BaFeF6 (space group R-3m)
functional: r2SCAN
T_Curie: 120 K
mean-field critical temperature: 153 K
Curie–Weiss θ: 153 K
total magnon bandwidth W_mag: 38 meV

KCr5Se8 (space group C2/m)
functional: r2SCAN
T_Curie: 153 K
mean-field critical temperature: 267 K
Curie–Weiss θ: 245 K
total magnon bandwidth W_mag: 75 meV

SrNbF6 (space group R-3m)
functional: r2SCAN
T_Curie: 0.50 K
mean-field critical temperature: 0.69 K
Curie–Weiss θ: 0.69 K
total magnon bandwidth W_mag: 0.55 meV
stiffness constant D in the magnon dispersion E = Dq²: 1.8 meV Å²
A_exch: 0.00 pJ/m

monoclinic MnNaP₂O₇ (space group P2₁)
functional: r2SCAN+U
T_Curie: 24 K
mean-field critical temperature: 33 K
Curie–Weiss θ: 33 K
total magnon bandwidth W_mag: 7.5 meV
stiffness constant D in the magnon dispersion E = Dq²: 19 meV Å²
A_exch: 0.23 pJ/m

tetragonal Bi₂RuTi₄ (space group I4/mcm)
functional: r2SCAN
T_Curie: 119 K
total magnon bandwidth W_mag: 294 meV